Computed values

Q: What does r2SCAN give for Co5MnSe8 [F-43m]?
A: The electron density-of-states effective mass is 1.7 m_e, the conduction-band effective DOS at room temperature is 5.5e+19 cm⁻³, the energy separation to the next conduction band of the same spin is 0.04 eV, the energy separation to the opposite-spin conduction band minimum is 0.30 eV, the effective mass (holes) is 0.98 m_e and the valence band DOS mass is 5.4 m_e.

Q: What does HSE06 give for antiperovskite La3InO ([110] axis strained uniaxially by +0.75%)?
A: The mean density of states in a window of roughly ±0.2 eV centred on EF is 0.482 states/eV per atom, the E_strain is 0.412 meV atom⁻¹ and the tension-positive uniaxial stress is 0.708 GPa.

Task: estimate the r²SCAN+rVV10 result for amorphous Si-Mg-O-N (cation ratio Si:Mg = 93:7, N/(N+O) = 0.4) (remark: a learned potential made the glass).
Answer: density 2.645 g/cm³, tensile modulus 129.938 GPa, average number of nearest neighbors per cation 4.013, average distance between bonded atoms 1.711 Å and formation energy -2.099 eV per atom

Task: estimate the r2SCAN result for tetragonal intermetallic HfNi12Al3 [No. 123].
Answer: shortest Ni–Al bond length 2.48 Å, first-neighbor distance r(Ni–Ni) 2.48 Å and shortest Hf–Ni bond length 2.54 Å

Task: estimate the r²SCAN+rVV10 result for C4H20FO4P [I41/a].
Answer: C16 -1.1 GPa

Task: estimate the r2SCAN result for rhombohedral sodium silver rhodium fluoride (NaAg2RhF6) [No. 148].
Answer: Ag 4d orbital occupancy per atom 10, silver 4d band centre (filled states only, valence band top at zero) -1.23 eV, Rh 4d orbital occupancy per atom 7.1, rhodium 4d band centre (filled states only, valence band top at zero) -1.90 eV, F 2p orbital occupancy per atom 5.6 and fluorine 2p band centre (filled states only, valence band top at zero) -4.48 eV

Task: estimate the r²SCAN+U result for NiVO4 [Cm].
Answer: formation energy relative to the convex hull 136 meV atom⁻¹ and density 4.86 g/cm³

Q: What does r²SCAN+rVV10 give for rhombohedral CmHCl2 [No. 160]?
A: The mean on-site interatomic force constant (IFC) for curium is 187 N/m, the mean on-site interatomic force constant (IFC) for H is 73 N/m and the mean on-site interatomic force constant (IFC) for Cl is 74 N/m.